Computed values

Formula	Symmetry	Functional	Hole mass 5° off the ab-plane normal [mₑ]	m<sub>h</sub>* (5° from a) [mₑ]	Hole effective mass along b [mₑ]
Al2S3	Cc	r2SCAN	1.3	6.0	13